DFT results

[r2SCAN+rVV10] Bi3SbTe6 (P-3m1): unit cell volume (10 atoms) = 335.0 Å³
[r²SCAN] Ca2Au4Al3Ge (P-4m2): volume of the unit cell = 201.7 Å³, number of formula units Z = 1
[PET-OMAD-S (machine-learned potential)] Zr3Pd4Bi3As (I222): unit cell volume = 500.9 Å³, number of atoms in the cell = 22
[r²SCAN] ThIrPtSi2 (P4/nmm): conventional cell volume = 177.0 Å³, number of atoms in the cell = 10, volume per atom = 17.70 Å³
[r²SCAN] ordered Hf0.2Zr0.8C (R-3m): cell volume (hexagonal axes) = 388.8 Å³, number of atoms in the cell = 30
[GGA-PBEsol] Mn3NiAs (P4/mmm) (remark: not the ground state): cell volume (Z = 1) = 83.87 Å³
[GGA-PBEsol] Pt3NiGeSi3 (Pm): volume of the unit cell (Z = 1) = 116.1 Å³
[r²SCAN] RbRh3Pb2 (P6/mmm): unit cell volume (6 atoms) = 133.3 Å³, volume per atom = 22.22 Å³
[GGA-PBEsol] Sc2Hf2Co3 (R-3m): unit-cell volume (hexagonal axes) = 345.9 Å³, number of atoms in the cell = 21
[r²SCAN] TiTa2N5 (Cmcm): cell volume (Z = 4) = 399.7 Å³
[optB86b-vdW] Na2SiO3 (Cmc2_1): volume of the unit cell = 311.0 Å³, number of atoms in the cell = 24
[r²SCAN] Zn2SSe (Cm): volume of the unit cell = 506.7 Å³, number of formula units Z = 6, volume per atom = 21.11 Å³
[MACE-MPA-0 (machine-learned potential)] Zn4Se3S (Pm-3m): volume of the unit cell = 149.1 Å³, number of formula units Z = 1
[r²SCAN] In2Ga4As3NSb2 (P1): conventional cell volume = 287.8 Å³, number of atoms in the cell = 12, volume per atom = 23.99 Å³
[GGA-PBEsol] Sn4SbP2 (R-3m): unit cell volume (hexagonal axes, Z = 3) = 515.0 Å³, volume per atom = 24.52 Å³
[r²SCAN] CdSb2 (I4_122): volume of the conventional unit cell = 385.2 Å³, number of formula units Z = 4